r2SCAN meta-GGA run on Fe2CoB2 in P4/mbm finished: magnetization μ_0M (r2SCAN) = 1.67 T
r2SCAN meta-GGA run on CrPoI in P-3m1 finished: magnetization μ_0M (r2SCAN) = 0.00 T